| formula | space group | method | result |
|---|---|---|---|
| tetragonal CsNa2CuS2 (cesium sodium copper sulfide) | P4mm | DFT (r2SCAN) | unit cell volume (Z = 1) 170.9 Å³; volume per atom 28.49 Å³ |
| orthorhombic Al3Ga4P2As5 | Imm2 | PET-OMAD-S (machine-learned potential) | unit cell volume (Z = 2) 616.9 Å³; volume per atom 22.03 Å³ |